DFT results

With r2SCAN+SOC, we obtain for NbPt2(100) surface (Immm) (film thickness 7.0 Å) a density of states N(E) averaged over approximately E_F ± 0.2 eV of 0.794 states/eV per atom.
With DFT (LDA), we obtain for Ti2PbN (R-3m) a density of states N(E) averaged over approximately E_F ± 0.2 eV of 0.585 states/eV per atom and a ⟨v_F⟩ of 4.393 10⁵ m/s.